DFT results

1. Ba2CuFeO4 (space group C2/m, #12), under 4.5 GPa pressure: r2SCAN+rVV10 largest spin moment on one atom 2.529 μB
2. Cl6CoNi (space group P-31m, #162), +3% [0001] uniaxial strain: rev-vdW-DF2+SOC largest spin moment on one atom 0.760 μB, largest orbital moment on one atom, in size 0.062 μB
3. F6GaInMn (space group P312, #149), ε_biax = +1.5% in the (0001) plane: mTASK largest spin moment on one atom 4.748 μB
4. RbCrTe2O8 (space group P-3): DFT-HSE06 largest spin moment on one atom 2.847 μB